r²SCAN predicts that MgScInS₄ in Imma has a C44 of 41.0 GPa, a C55 of 41.9 GPa and a C66 of 18.6 GPa.